Computed values

PET-OMat-S (machine-learned potential) predicts that CoAl3 (P63/mmc) (uniaxially strained by +1.5% along [0001]) has a strain energy of 2.136 meV per atom and a uniaxial stress σ (positive in tension) of 3.163 GPa.